{"compound": "MgCd2TeSe2", "space_group": "C2/m", "method": "r²SCAN", "unit cell volume (Z = 2) [Å³]": 287.9}
{"compound": "ordered PbMgS₀.₅Se₁.₅", "space_group": "P4mm, no. 99", "method": "HSE06", "unit cell volume (8 atoms) [Å³]": 197.8, "volume per atom [Å³]": 24.73}
{"compound": "Nb₃AlC₂", "space_group": "P6₃/mmc, no. 194", "method": "PBEsol", "volume of the unit cell [Å³]": 158.4, "number of formula units Z": 2}
{"compound": "Rb₂AgTlI₄", "space_group": "P2/m, no. 10", "method": "r2SCAN+rVV10+SOC", "volume of the unit cell [Å³]": 328.2, "number of atoms in the cell": 8}
{"compound": "LiEuPb", "space_group": "P63mc", "method": "PBE+U", "unit cell volume [Å³]": 694.8, "number of formula units Z": 8}
{"compound": "KCrTe₂", "space_group": "R-3m, no. 166", "method": "r²SCAN", "unit cell volume (hexagonal axes, Z = 3) [Å³]": 355.7}
{"compound": "AuBi₂S₃F", "space_group": "P2₁/m, no. 11", "method": "r²SCAN", "unit cell volume (14 atoms) [Å³]": 315.4}
{"compound": "TaPd₈", "space_group": "I4/mmm, no. 139", "method": "r²SCAN", "unit cell volume (Z = 2) [Å³]": 270.5, "volume per atom [Å³]": 15.03}
{"compound": "CoNi₄", "space_group": "Immm, no. 71", "method": "HSE06", "cell volume V (10 atoms) [Å³]": 114.4}
{"compound": "AlCr₃VTe₈", "space_group": "R3m, no. 160", "method": "r2SCAN+rVV10", "volume of the conventional unit cell (hexagonal axes, Z = 3) [Å³]": 1048}
{"compound": "Y2Ni3Cu", "space_group": "P63/mmc", "method": "PET-OMat-S (machine-learned potential)", "volume of the conventional unit cell [Å³]": 188.6, "number of atoms in the cell": 12}
{"compound": "Ta₃MoC₂", "space_group": "P3m1, no. 156", "method": "r²SCAN", "conventional cell volume (6 atoms) [Å³]": 80.77, "volume per atom [Å³]": 13.46}
{"compound": "Ga₄AlN₂As₃", "space_group": "R3m, no. 160", "method": "PET-OMat-S (machine-learned potential)", "unit-cell volume (hexagonal axes, Z = 3) [Å³]": 550.6}
{"compound": "InTiCN", "space_group": "P4/mmm, no. 123", "method": "SevenNet-0 (machine-learned potential)", "remark": "doubtful: it relaxed to a cell whose proportions differ from the given one's by over 8%", "conventional cell volume [Å³]": 47.03, "number of atoms in the cell": 4, "volume per atom [Å³]": 11.76}
{"compound": "Cs₂In₂(Te₄O₁₀)(TeO₃)₂", "space_group": "P-1, no. 2", "method": "HSE06+D3", "unit cell volume [Å³]": 457.1, "number of formula units Z": 1}
{"compound": "lithium metagermanate", "space_group": "Cmc2₁, no. 36", "method": "BEEF-vdW", "unit-cell volume [Å³]": 265.9, "number of formula units Z": 4}